BaRuGeO6 [P312] was studied in DFT (PBEsol), where its cell volume equals 128.7 Å³ and its number of formula units Z equals 1.
ZnBi2 [P-3m1] was studied in HSE06 hybrid DFT, where its cell volume equals 82.90 Å³ and its number of formula units Z equals 1.